DFT results

1. MoSeTe (Imm2, orthorhombic), S incorporated on the Se sublattice (SSe) (site 2 of 2), 1-in-8 replacement: r2SCAN+rVV10 a 3.413 angstrom, unit cell dimension b 27.58 angstrom, cell length c 5.890 angstrom, avg. dopant–NN distance (3 neighbors) 2.414 angstrom, change in average atomic volume -0.607 %
2. Ni5Ir (P-62m): DFT (r2SCAN) imaginary dielectric function ε2 (interband only) at 3 eV 15, imaginary dielectric function ε2 (interband only) at 5 eV 5.1
3. ZrInNiTe3 (P21/m, monoclinic): r2SCAN+rVV10 plasma energy 1.85 eV, Fermi velocity vF (rms) 2.84 ×10⁵ m/s, resistivity–mean free path product (ρλ) 42.8 ×10⁻¹⁶ Ω m², min. plasma freq. 1.13 eV, ħω_p (max) 2.72 eV, ρ × λ (best axis) 20.6 ×10⁻¹⁶ Ω m²
4. Sr2Bi2Se5 (P-3m1): r2SCAN+rVV10 shifted to the HSE06 gap refractive index perpendicular to the c axis at 589 nm 3.91, refractive index n in the crystallographic c direction at λ = 589 nm 3.39
5. RhSbS3 (Pnma), Co on Rh's site: r2SCAN with HSE06 band edges (0/1−) acceptor level above the valence band 1.00 eV, (0/1−) acceptor level below the conduction band 0.25 eV
6. rutile titanium dioxide, Mg incorporated on the Ti sublattice adjacent to a H interstitial (Mg(Ti)–H(i)): hybrid DFT (HSE06) (remark: sensitive to the host's soft mode; the host may rearrange around Mg_Ti–H_i(+1)) (1+/1−) transition level above the valence band 0.50 eV, (1+/1−) transition level below the conduction band 2.88 eV
7. Th(100)/Ge(100): r2SCAN+rVV10 minimum distance across the interface d_min 2.87 angstrom, interfacial dipole shift -1.04 eV
8. HgK3F6 (P21/c, monoclinic): DFT (r2SCAN) Nv at 300 K 6.7e+20 per cm³, separation of the two highest valence bands in the VBM spin channel 0.00 eV, E_VBM − E_VBM(opposite spin) 0.18 eV